ZrPd<sub>5</sub>Zn<sub>4</sub> in #123 | DFT (r2SCAN) | net magnetic moment: 0.00 μB/formula unit
EuCuSn<sub>2</sub> in #63 | DFT (r2SCAN) | net magnetic moment: 0.00 μB/formula unit
SnSb (tin antimonide) in #194 | DFT (r2SCAN) | net magnetic moment: 0.00 μB/formula unit
PrRh2B2 in Fddd | DFT-PBE (remark: 4f moments left out) | net magnetic moment: 0.00 μB/formula unit
La<sub>2</sub>FeAlO<sub>6</sub> in #87 | WC (remark: not the ground state) | net magnetic moment: 5.0 μB/formula unit
TiMoB<sub>2</sub> in #38 | DFT (r2SCAN) | net magnetic moment: 0.00 μB/formula unit
Mn2GeTaSe6 in R-3m | r2SCAN+rVV10 (remark: the magnetic order is undecided) | net magnetic moment: 6.85 μB/formula unit
Rb<sub>2</sub>PbF<sub>4</sub> in #139 | r2SCAN+rVV10 | net magnetic moment: 0.00 μB/formula unit
Mn6Fe7 in Cm | DFT (r2SCAN) | net magnetic moment: 0.00 μB/formula unit
VCrAlC in #164 | DFT (r2SCAN) | net magnetic moment: 0.00 μB/formula unit
Li4Cr5F30 in P-1 | r2SCAN+U+rVV10 (remark: the magnetic order is undecided) | net magnetic moment: 4.00 μB/formula unit
BaLaBiNiO<sub>6</sub> in #82 | r2SCAN+U | net magnetic moment: 0.00 μB/formula unit
Cu<sub>2</sub>NbO<sub>4</sub>F in #36 | DFT (r2SCAN) | net magnetic moment: 0.00 μB/formula unit
RuO<sub>4</sub> (ruthenium tetraoxide) in #217 | DFT (r2SCAN) | net magnetic moment: 0.00 μB/formula unit
Cs<sub>2</sub>Pt (caesium platinide) in #194 | DFT (r2SCAN) | net magnetic moment: 0.00 μB/formula unit
RbCrS<sub>2</sub>O<sub>8</sub> in #147 | LDA+U | net magnetic moment: 3.0 μB/formula unit
ThCr2Si2-type TlCo<sub>2</sub>S<sub>2</sub> | DFT (r2SCAN) | net magnetic moment: 0.00 μB/formula unit
LiRhH<sub>3</sub> in #221 | DFT (r2SCAN) | net magnetic moment: 0.00 μB/formula unit
CaAlGeH in #166 | r2SCAN+rVV10 | net magnetic moment: 0.00 μB/formula unit
Ta<sub>2</sub>Ir<sub>5</sub>Fe in #38 | DFT (r2SCAN) (remark: another spin order may be lower) | net magnetic moment: 2.14 μB/formula unit
Pb<sub>2</sub>SnGeTe<sub>4</sub> in #123 | r2SCAN+rVV10 | net magnetic moment: 0.00 μB/formula unit
Cr<sub>4</sub>GaB<sub>4</sub> in #71 | DFT (r2SCAN) (remark: the magnetic order is undecided) | net magnetic moment: 0.77 μB/formula unit
Pd<sub>2</sub>Si (dipalladium silicide) in #189 | PBE0 | net magnetic moment: 0.00 μB/formula unit
Fe<sub>5</sub>Ga<sub>3</sub>Al<sub>2</sub> in #12 | DFT-PBEsol (remark: another spin order may be lower) | net magnetic moment: 8.68 μB/formula unit